DFT results

- Cd2BeSeTe2 (I-4m2): GGA-PBE electron effective mass m* 0.11 m₀
- cubic SrCa3F8 (Pm-3m): GGA-PBEsol bulk modulus 84 GPa